Computed values

- monoclinic Ni₅Cu₂Zn₅ [C2/m, No. 12]: DFT (r2SCAN) mean Bader charge (Ni) -0.20 e, mean Bader charge (Cu) -0.06 e, mean Bader charge (Zn) 0.23 e
- monoclinic Ta₂Te₃(201̄) deposited on tetragonal Ni₂B(110): r²SCAN+rVV10 work of separation 1.65 J/m², shortest distance across 2.40 Å, contact potential 0.09 eV
- orthorhombic Ca₃Ga₂Si₂ [Immm, No. 71]: DFT (r2SCAN) interband ε2 (3 eV) 14, interband ε2 (5 eV) 7.5
- rhombohedral BaAu₆Sn₈ [R3̄, No. 148]: DFT (r2SCAN) formation energy -0.16 eV/atom